Simulation summary

With r2SCAN meta-GGA, we obtain for CdCr2Te4 (space group Fd-3m) a M_tot per f.u. of 5.99 μB.